{"compound": "Mg2Se3O8", "space_group": "C2/c", "method": "r2SCAN shifted to the HSE06 gap", "refractive index at 589 nm (at 48° from a)": 1.76, "refractive index at 589 nm (along b)": 1.79, "refractive index at 589 nm (at 37° from c)": 1.96}
{"compound": "RbInCrBr6", "space_group": "P312", "method": "r2SCAN+U+rVV10 shifted to the HSE06 gap", "refractive index at 589 nm (across c)": 2.37, "refractive index at 589 nm (along c)": 1.95}
{"compound": "Ga2S3", "space_group": "I41md", "method": "r2SCAN+rVV10 shifted to the HSE06 gap", "refractive index at 589 nm (across c)": 2.30, "refractive index at 589 nm (along c)": 2.31}
{"compound": "C7H17EuO11", "space_group": "P-1", "method": "r2SCAN+rVV10 shifted to the HSE06 gap", "refractive index at 589 nm (at 34° from c)": 1.54, "refractive index at 589 nm (at 28° from a)": 1.59, "refractive index at 589 nm (at 35° from b)": 1.68}
{"compound": "Ba3NiRuSbO9", "space_group": "P-3m1", "method": "r2SCAN+U shifted to the HSE06 gap", "refractive index at 589 nm (across c)": 2.22, "refractive index at 589 nm (along c)": 2.26}
{"compound": "C8H23AgN2O5", "space_group": "P-1", "method": "r2SCAN+rVV10 shifted to the HSE06 gap", "refractive index at 589 nm (at 39° from b)": 1.58, "refractive index at 589 nm (at 37° from c)": 1.61, "refractive index at 589 nm (at 39° from a)": 1.63}
{"compound": "LaTiOsO6", "space_group": "P312", "method": "r2SCAN shifted to the HSE06 gap", "refractive index at 589 nm (across c)": 2.35, "refractive index at 589 nm (along c)": 2.26}
{"compound": "NdPmAl2O6", "space_group": "Imm2", "method": "r2SCAN shifted to the HSE06 gap", "refractive index at 589 nm (along a)": 2.01, "refractive index at 589 nm (along b)": 1.99, "refractive index at 589 nm (along c)": 2.04}
{"compound": "Tl3TbBi2Te6", "space_group": "C2/m", "method": "r2SCAN+rVV10 shifted to the HSE06 gap", "refractive index at 589 nm (at 42° from c)": 6.11, "refractive index at 589 nm (along b)": 6.40, "refractive index at 589 nm (at 24° from a)": 6.74}
{"compound": "LiCeCuP2", "space_group": "P3m1", "method": "r2SCAN shifted to the HSE06 gap", "refractive index at 589 nm (across c)": 4.75, "refractive index at 589 nm (along c)": 5.17}
{"compound": "Ag2HgSnTe2S2", "space_group": "C2", "method": "r2SCAN+rVV10 shifted to the HSE06 gap", "refractive index at 589 nm (along b)": 3.01, "refractive index at 589 nm (at 6° from c)": 2.96, "refractive index at 589 nm (nearly perpendicular to the bc plane)": 3.75}
{"compound": "GdSbO2Br2", "space_group": "P4mm", "method": "r2SCAN+rVV10 shifted to the HSE06 gap", "refractive index at 589 nm (across c)": 2.53, "refractive index at 589 nm (along c)": 2.37}
{"compound": "CsS2O4", "space_group": "P21/c", "method": "r2SCAN shifted to the HSE06 gap", "refractive index at 589 nm (at 19° from c)": 1.63, "refractive index at 589 nm (along b)": 1.69, "refractive index at 589 nm (at 10° from a)": 1.72}
{"compound": "Ag2Cr2AsS6", "space_group": "C2/m", "method": "r2SCAN shifted to the HSE06 gap", "refractive index at 589 nm (along c)": 3.27, "refractive index at 589 nm (along b)": 4.02, "refractive index at 589 nm (perpendicular to the bc plane)": 4.30}
{"compound": "BaVO2(AsO4)", "space_group": "P21/c", "method": "r2SCAN shifted to the HSE06 gap", "refractive index at 589 nm (at 43° from c)": 1.91, "refractive index at 589 nm (at 43° from a)": 1.97, "refractive index at 589 nm (along b)": 2.05}
{"compound": "Al11O15N", "space_group": "P1", "method": "r2SCAN shifted to the HSE06 gap", "refractive index at 589 nm (at 36° from a)": 1.72, "refractive index at 589 nm (at 27° from b)": 1.73, "refractive index at 589 nm (at 40° from c)": 1.73}